formula & space group & method & unit cell volume [Å³] & number of atoms in the cell & volume per atom [Å³] \\
\hline
orthorhombic niobium metal & #70 & PBEsol & 142.7 & 8 & 17.84 \\